{"formula": "bismuthinite (bismuth sulfide)", "xc": "vdW-DF2", "volume of the conventional unit cell [Å³]": 576.2, "number of atoms in the cell": 20, "volume per atom [Å³]": 28.81}
{"formula": "Cs3Tl3PbBr8", "sg": "No. 166", "xc": "r2SCAN+rVV10", "unit-cell volume (hexagonal axes) [Å³]": 1934, "number of atoms in the cell": 45}
{"formula": "NaAlPH", "sg": "No. 186", "xc": "optPBE-vdW", "volume of the conventional unit cell [Å³]": 141.0, "number of atoms in the cell": 8, "volume per atom [Å³]": 17.63}
{"formula": "BNbC2", "sg": "No. 156", "xc": "GGA-PBE", "volume of the unit cell [Å³]": 82.61, "number of atoms in the cell": 8}
{"formula": "manganese(II) bromide", "sg": "No. 12", "xc": "rev-vdW-DF2", "volume of the unit cell [Å³]": 157.3, "number of formula units Z": 2}
{"formula": "YMg2Ni", "sg": "No. 63", "xc": "r²SCAN", "unit-cell volume [Å³]": 330.6, "number of atoms in the cell": 16, "volume per atom [Å³]": 20.66}
{"formula": "Cu2Ga2O5", "sg": "No. 2", "xc": "r²SCAN", "unit cell volume [Å³]": 187.4, "number of atoms in the cell": 18}
{"formula": "Cs2LiScCl6", "sg": "R-3m", "xc": "GGA-PBE", "unit cell volume (hexagonal axes, Z = 6) [Å³]": 1744, "volume per atom [Å³]": 29.06}